Simulation summary

According to r²SCAN, BaZr(BO3)2 (space group R-3c, no. 167) (remark: without LO-TO splitting) has a highest zone-center phonon frequency of 1253 cm⁻¹.